Crystal	Space group	Method	Result
ZrSe2	P-3m1	LDA	unit cell volume 71.14 Å³; number of formula units Z 1; volume per atom 23.71 Å³
BiRuO4	P-1	r2SCAN	unit cell volume 302.9 Å³; number of atoms in the cell 24
tetragonal PbTeO3	-	r2SCAN	unit cell volume (Z = 4) 353.6 Å³; volume per atom 17.68 Å³
zincblende MgSe	F-43m	HSEsol	unit cell volume (8 atoms) 207.5 Å³; volume per atom 25.94 Å³
Ca5Se4Te	I4/m	B1WC	unit cell volume 532.2 Å³; number of formula units Z 2
MoSiSe2S2	P3m1	rev-vdW-DF2	unit cell volume 116.8 Å³; number of formula units Z 1
Sn5SSe2Te2	R3m	HISS	unit cell volume (hexagonal axes) 879.6 Å³; number of formula units Z 3
Ni3AuP8	R-3	r2SCAN	unit cell volume (hexagonal axes, Z = 3) 516.2 Å³
angelellite (Fe4O3(AsO4)2)	-	r²SCAN+U	unit cell volume 191.1 Å³; number of atoms in the cell 17
Cs2AlBS4	Fddd	r²SCAN+rVV10	unit cell volume (64 atoms) 1804 Å³
Nb	-	revTPSS	unit cell volume (2 atoms) 35.46 Å³
Ca2PtSe	P4/mmm	PET-MAD-S 1.6 (machine-learned potential)	unit cell volume (4 atoms) 101.4 Å³; volume per atom 25.35 Å³
KSr5Pt6	P-6m2	r²SCAN+rVV10	unit cell volume (12 atoms) 327.2 Å³; volume per atom 27.27 Å³
ordered MgS0.8Te0.2	I-4m2	LDA	unit cell volume (20 atoms) 485.8 Å³; volume per atom 24.29 Å³
Ir3Ni	P-6m2	PET-OMAD-S (machine-learned potential)	unit cell volume (4 atoms) 53.12 Å³
ordered Si0.5Ge0.5	Fmmm	LDA	unit cell volume 354.4 Å³; number of atoms in the cell 16